Simulation summary

In2Ga2AlP5 in I-4m2; r2SCAN; lowest q = 0 optical phonon frequency ν_opt (minus sign if imaginary): 61.12 cm^-1; average κL at 300 K: 35.83 W m-1 K-1; κL perpendicular to c at 300 K: 41.77 W m-1 K-1; mean κ_lat of the monoisotopic crystal at T = 300 K: 36.36 W m-1 K-1
TiAl3 in Pmmm; rev-vdW-DF2 (remark: doubtful); average vF: 3.848 10⁵ m/s
Cs2InH4F in P4/mmm; HSE06; theoretical band gap: 2.04 eV
CoBrCl in I212121; r2SCAN+U; maximum on-site magnetic moment: 2.57 μB; magnetization: 0.00 T; energy of the lowest non-ferromagnetic order relative to the ferromagnetic state: -23 meV per magnetic atom
C15 TaV2, ε_biax = -1.6% in the (111) plane; HSE06; lowest q = 0 optical phonon frequency ν_opt (minus sign if imaginary): 135.5 cm^-1
BaNi2Sn2O7 in I4/mmm, T/K = 300; r2SCAN+U; cutoff frequency for 50% of the phonon heat transport: 89 cm^-1; cutoff frequency for 90% of the phonon heat transport: 249 cm^-1
Na2Zr4(AsO4)3(PO4)3 in R32; r2SCAN; mean Bader atomic volume of sodium: 10.0 Å³; mean Bader atomic volume of zirconium: 10.0 Å³; mean Bader atomic volume of arsenic: 7.8 Å³; mean Bader atomic volume of phosphorus: 2.8 Å³; mean Bader atomic volume of oxygen: 17.7 Å³
Mn4O7 in P-1; r2SCAN+U; mean Bader atomic volume of manganese: 7.3 Å³; mean Bader atomic volume of oxygen: 11.5 Å³
ordered ZnSe0.75S0.25 in P-43m, (100)-oriented surface, top layer half a plane of Zn, then 2 Se, from the bulk band edges; r2SCAN; E_vac − E_VBM: 5.63 eV
C15H19N in P-1; r2SCAN+rVV10; principal EFG component Vzz at the N site: -10.9 ×10²¹ V/m²; quadrupole asymmetry parameter for nitrogen: 0.02; size of the N NMR quadrupolar coupling CQ: 5.39 MHz; highest NQR transition frequency for N: 4.07 MHz
Pr3CBr5 in P-1; r2SCAN+rVV10; me* at 6° from a: 0.92 m_0; electron effective mass me* (14° off the b-axis): 3.7 m_0; electron mass 9° off the ab-plane normal: 16 m_0
CuPt2S4 in P2/m; r2SCAN shifted to the HSE06 gap; refractive index at 589 nm at 45° to the c axis: 4.38; RI at 589 nm (vibration direction 20° from a): 5.48; n (E ∥ b, λ = 589 nm): 4.75
Ba2Cd2As3 in C2/m; r2SCAN+rVV10; K/μ: 1.60; longitudinal sound velocity: 3.84 km/s; transverse wave speed cT: 2.24 km/s; average speed of sound: 2.48 km/s; θ_Debye: 242 K; minimum lattice thermal conductivity κ_min: 0.49 W m-1 K-1
YTiGe in P4/nmm; r2SCAN; per-atom electron population of the occupied Ge(4p) states: 3.3; occupied Ge 4p band centre relative to EF: -2.40 eV
Hf2Ni2InBi in I-42d; r2SCAN; per-atom electron population of the occupied In(5p) states: 2.6; band center ε_5p − E_VBM of occupied In states: -2.23 eV; per-atom electron population of the occupied Bi(6s) states: 1.6; band center ε_6s − E_VBM of occupied Bi states: -11.90 eV; per-atom electron population of the occupied Bi(6p) states: 3.6; band center ε_6p − E_VBM of occupied Bi states: -3.64 eV
FeMn5 in P4/mmm; SevenNet-l3i5 (machine-learned potential); formation energy per atom: 0.00 eV atom⁻¹
La8NiIr5 in I-4; r2SCAN; La 5d partial density of states at the Fermi level per eV per La atom: 0.52; La 4f partial density of states at the Fermi level per eV per La atom: 0.056; Ni 3d partial density of states at the Fermi level per eV per Ni atom: 0.18; Ir 5d partial density of states at the Fermi level per eV per Ir atom: 0.18
CaNiZnGe2 in I-4m2; r2SCAN; G: 42.9 GPa; tensile modulus: 111 GPa; Poisson's coefficient ν: 0.29; mass density: 5.93 g/cm³; bulk modulus B: 86.4 GPa; AU: 0.26
ordered ScAs0.5Sb0.5 in P63/mmc, Sn_Sb center, on 1 of 8 sublattice sites; PBEsol; energy of substitution: 1.07 eV
GaH4Br in P1; r2SCAN+rVV10; effective mass of electrons: 1.20 m_0
BaAl4O7 in Pmn21, Tm on Ba's site; r2SCAN with HSE06 band edges (remark: further charges may be stable); zero-phonon line (ZPL) for hole capture at q = 0: 5.16 eV; structural relaxation energy after a defect of charge 0 captures a hole: 0.95 eV; ⟨ħω⟩ (h⁺ capture, initial q = 0): 63 meV; lower limit of the Huang-Rhys parameter for hole capture at q = 0: 15.2; classical energy barrier for hole capture by multiphonon emission at charge 0: 4.63 eV; photoluminescence peak energy for radiative recombination of a valence-band hole with the defect in charge state 0: 4.20 eV
RbNaTiO3 in C2/c, electrons in the conduction band; r2SCAN+SOC; thermopower S with 1e+18 carriers/cm³ at 900 K: -755 μV K⁻¹; thermopower S with 1e+19 carriers/cm³ at 900 K: -556 μV K⁻¹; thermopower S with 1e+20 carriers/cm³ at 900 K: -359 μV K⁻¹; thermopower S with 1e+21 carriers/cm³ at 900 K: -165 μV K⁻¹
Sr2AuO3 in Immm; r2SCAN; density of states at the Fermi level with spin-orbit coupling: 0.07 per eV per atom
Y3Ni2Si4 in C2/m; r2SCAN; electronic density of states at the Fermi level N(EF): 0.50 per eV per atom